DFT results

With r2SCAN+rVV10, we obtain for SnBr2 (P-3m1) a volume of the conventional unit cell (Z = 1) of 101.4 Å³ and a volume per atom of 33.81 Å³.
Calculations on LiBe4As3 (R3m) with DFT (r2SCAN) yield a unit cell volume (hexagonal axes, Z = 3) of 350.6 Å³.
Calculations on ScIn3N4 (Pm-3m) with LAK yield a unit cell volume (8 atoms) of 101.8 Å³.
Calculations on Sr3SmRhO6 (R-3c) with DFT (r2SCAN) yield a volume of the conventional unit cell (hexagonal axes, Z = 6) of 955.0 Å³.
With rev-vdW-DF2, we obtain for MgGeO2 (P4mm) a unit-cell volume (Z = 3) of 173.0 Å³.
With PET-OMAD-S (machine-learned potential), we obtain for NaGaSnO4 (I-4) a unit cell volume (14 atoms) of 223.8 Å³.
Calculations on SnGe6Si (P3m1) with GFN1-xTB (tight binding) yield a unit cell volume (8 atoms) of 199.6 Å³.
Calculations on Zr3Fe2Cu2P4 (P-3m1) with DFT (r2SCAN) yield a cell volume (Z = 1) of 164.8 Å³ and a volume per atom of 14.98 Å³.
With DFT (PBEsol), we obtain for Y3PtCd2 (P-3m1) a cell volume (Z = 1) of 139.0 Å³.
Calculations on CaSiN2 (Cmce) with DFT (PBEsol) yield a unit cell volume of 398.2 Å³ and a number of formula units Z of 8.
Calculations on NiCuAl (I-4m2) with EAM (force field) (remark: doubtful) yield a cell volume (6 atoms) of 93.02 Å³.
Calculations on Er3Pd4Sn4 (Immm) with DFT (PBE) yield a unit cell volume (22 atoms) of 477.4 Å³.
Calculations on SnSiO4 (R-3m) with rigid-ion Morse (force field) yield a unit-cell volume (hexagonal axes) of 810.8 Å³ and a number of atoms in the cell of 36.
With DFT (PBEsol), we obtain for HfZrGe (P4/nmm) a volume of the unit cell of 115.0 Å³ and a number of atoms in the cell of 6.
With rVV10, we obtain for mercury(II) chloride (P3m1) a unit cell volume of 234.2 Å³ and a number of atoms in the cell of 9.
Calculations on LaCu2 (P6/mmm) with r2SCAN+D3 yield a unit-cell volume (3 atoms) of 60.36 Å³.